Simulation summary

At the DFT-r2SCAN level, a single copper impurity atom in MgTi3CN3 (space group Pm-3m) shows a heat of solution of Cu of 3.24 eV, a heat of solution of Cu at saturation of 3.36 eV, a change of volume by one atom of Cu of 9.5 Å³ and an excess of the heat at saturation over that from the element of 0.12 eV.
At the DFT-r2SCAN level, a single copper impurity atom in TiW2C2 (space group R-3m) shows a heat of solution of Cu of 1.86 eV, a heat of solution of Cu at saturation of 1.86 eV, a change of volume by one atom of Cu of -1.1 Å³ and an excess of the heat at saturation over that from the element of 0.00 eV.
At the DFT-r2SCAN level, a single copper impurity atom in Sc3Zr5N8 (space group R-3m) shows a heat of solution of Cu of 1.33 eV, a heat of solution of Cu at saturation of 1.33 eV, a change of volume by one atom of Cu of -1.5 Å³ and an excess of the heat at saturation over that from the element of 0.00 eV.
According to DFT-r2SCAN, a single copper impurity atom in Nb3SiC (space group Cmcm) has a heat of solution of Cu of -0.08 eV, a heat of solution of Cu at saturation of -0.08 eV, a change of volume by one atom of Cu of 0.1 Å³ and an excess of the heat at saturation over that from the element of 0.00 eV.
According to DFT-r2SCAN, a single copper impurity atom in MoOsC (space group P63mc) has a heat of solution of Cu of 1.93 eV, a heat of solution of Cu at saturation of 1.93 eV, a change of volume by one atom of Cu of -1.9 Å³ and an excess of the heat at saturation over that from the element of 0.00 eV.